{"formula": "rhombohedral YI3 (0001)/cubic GaP (111)B stack", "xc": "r²SCAN+rVV10", "work of separation [J/m²]": 0.230, "shortest distance across [Å]": 2.94, "interface dipole [eV]": -0.861}
{"formula": "cubic ThN (100)/loellingite FeAs2 (101) stack", "xc": "r²SCAN+rVV10", "remark": "this method failed a lab check: work of separation", "work of separation [J/m²]": 2.63}
{"formula": "tetragonal Cr5B3 (112)/monoclinic YNbO4 (22-1) stack", "xc": "r²SCAN+rVV10", "remark": "this method failed a lab check: work of separation", "work of separation [J/m²]": 2.28}
{"formula": "I4/mmm CaO2(001) on P4/nmm BiOI(001)", "xc": "r²SCAN+rVV10", "work of separation [J/m²]": 0.280, "shortest distance across [Å]": 3.12, "interface dipole [eV]": -0.0813}
{"formula": "trirutile-type Bi2MgO6 (100)/tetragonal SnO2 (100) stack", "xc": "r²SCAN+rVV10", "work of separation [J/m²]": 2.95, "shortest distance across [Å]": 2.03, "interface dipole [eV]": -0.358}
{"formula": "cubic ZnSe (110)/rhombohedral BaTiO3 (11-20) stack", "xc": "r²SCAN+rVV10", "work of separation [J/m²]": 1.04, "shortest distance across [Å]": 2.01, "interface dipole [eV]": 1.86}
{"formula": "Rh (111)/V-terminated cubic perovskite-type SrVO3 (001) interface", "xc": "r²SCAN+rVV10", "remark": "this method failed its lab check", "work of separation [J/m²]": 1.93, "work of adhesion (at most twice the metal's surface energy) [J/m²]": 1.93, "contact angle [degrees]": 106}
{"formula": "cubic TiNiSn (110)/cuprite Cu2O (110) stack", "xc": "r²SCAN+rVV10", "work of separation [J/m²]": 2.72, "shortest distance across [Å]": 1.89, "interface dipole [eV]": 0.358}